| compound | space group | theory | DOS at E_F [per eV per atom] |
|---|---|---|---|
| Ag2Zn6Ga3 | P-1 | r²SCAN | 0.24 |
| CeCoAl | C2/m | r²SCAN | 0.71 |
| LaPtAl2 | Cmcm | r²SCAN | 0.41 |
| BaPdInGa | R3m | r²SCAN | 0.76 |
| TiNbRu2 | Fm-3m | r²SCAN | 0.84 |
| Sr2LaPt | P4/nmm | r²SCAN | 0.69 |
| MgHfNiRh | F-43m | r²SCAN | 0.61 |
| Hf4CoAuP2 | Pm | r²SCAN | 0.38 |